Simulation summary

formula	symmetry	system	lab value	theory	result
Au$_{9}$Hf	C2/m, no. 12	-	-	DFT (r2SCAN)	Drude plasma frequency 4.68 eV; √⟨v_F²⟩ 6.63 ×10⁵ m/s; ρλ 16.1 ×10⁻¹⁶ Ω m²; minimum unscreened plasma frequency 4.23 eV; highest plasma frequency ω$_{p}$ in any direction 5.08 eV; ρλ along the most favorable axis 14.8 ×10⁻¹⁶ Ω m²
InMgCa	P$\bar{6}$2m, no. 189	-	-	DFT (r2SCAN)	unsigned quadrupole coupling constant (QCC) of Mg 3.78 MHz; maximum magnesium nuclear quadrupole resonance (NQR) frequency 1.12 MHz
stannite-type ZnCu$_{2}$SiTe$_{4}$	-	-	band gap 1.47 eV (stannite, 300 K, direct)	hybrid DFT (HSE06)	computed band gap 1.12 eV
Pt$_{3}$NiV	C2/c, no. 15	-	-	DFT (r2SCAN)	Drude plasma frequency 2.56 eV; √⟨v_F²⟩ 1.83 ×10⁵ m/s; ρλ 15.8 ×10⁻¹⁶ Ω m²; minimum unscreened plasma frequency 1.92 eV; highest plasma frequency ω$_{p}$ in any direction 3.33 eV; ρλ along the most favorable axis 10.6 ×10⁻¹⁶ Ω m²
PtPdFeMg	Pmma, no. 51	Pmma site ordering, fraction of unlike pairs = 100%	-	PBEsol+DMFT	computed band gap 0.00 eV
ZnRuY$_{2}$	P4/mmm, no. 123	-	-	DFT (LDA)	volume 19.7 Å3/atom
GaAl$_{2}$B$_{2}$P$_{5}$	Cm, no. 8	uniaxial [010] strain of +4.5%, laterally clamped	-	DFT (r2SCAN)	computed band gap 1.07 eV
GdIn6GaSe20	P2	(10-1) surface	-	r²SCAN+rVV10	γ$_{surf}$ 0.22 J/m^2
AgRuCa$_{2}$N	P4/mmm, no. 123	-	-	DFT (r2SCAN)	unsigned quadrupole coupling constant (QCC) of N 2.67 MHz; maximum nitrogen nuclear quadrupole resonance (NQR) frequency 2.00 MHz
CuAg$_{4}$Cl$_{5}$	R3m, no. 160	-	-	r²SCAN+rVV10 shifted to the HSE06 gap	computed absorption onset energy minus bandgap 0.04 eV; direct absorption onset at α = 10 μm⁻¹ 4.35 eV; α$_{dir}$(589 nm) 1.8 per μm; ideal PCE at 0.5 μm absorber thickness (direct transitions only) 23.5 %
GaNb$_{4}$C$_{2}$Sb	P$\bar{6}$m2, no. 187	Mössbauer hyperfine parameters of 121Sb	-	DFT (r2SCAN)	Sb Mössbauer shift δ (w.r.t. InSb) 0.59 mm/s; Sb quadrupole coupling constant 6.98 mm/s; V$_{zz}$(Sb) -15.9 ×10²¹ V/m²; EFG asymmetry parameter η at the Sb site 0.00
Zn$_{5}$Cu$_{4}$	I4/mmm, no. 139	-	-	DFT (r2SCAN)	N(E$_{F}$) 0.24 per eV per atom
Al$_{2}$TaTi	P4/mmm, no. 123	-	-	DFT (r2SCAN)	volume 16.2 Å3/atom
Pd$_{2}$Nb	Fmmm, no. 69	-	-	DFT (LDA)	density of states within about 0.4 eV of the Fermi energy 0.694 states/eV per atom
PuNp$_{4}$S$_{10}$	I4/m, no. 87	-	-	DFT (r2SCAN)	energy above the ground-state hull 24 meV/atom; cohesive energy E$_{c}$ 5.20 eV/atom; density ρ 7.35 g/cc; formation energy per atom including spin-orbit coupling -1.844 eV/atom
TiNb2Si2	P4/mbm	-	-	hybrid DFT (HSE06)	computed band gap 0.00 eV